First-principles data

Crystal  Space group  Theory  Result
ZnCoSnF6  P312  r2SCAN+U  size of the Co NMR quadrupolar coupling CQ 97.3 MHz; highest Co NQR frequency 20.8 MHz; principal component of the electric field gradient at the tin site -1.78 ×10²¹ V/m²; EFG asymmetry (Sn) 0.00; principal component of the electric field gradient at the fluorine site -6.58 ×10²¹ V/m²; EFG asymmetry (F) 0.14
Al4LaNi  Pmma  DFT-r2SCAN  size of the Ni NMR quadrupolar coupling CQ 7.32 MHz; highest Ni NQR frequency 3.67 MHz